Computed values

Within revPBE+D3, orthoferrite YbFeO3 [Pnma] is found to have a spin magnetic moment μS on the ytterbium atom of 0.54 Bohr magnetons and a spin magnetic moment μS on the iron atom of 2.56 Bohr magnetons.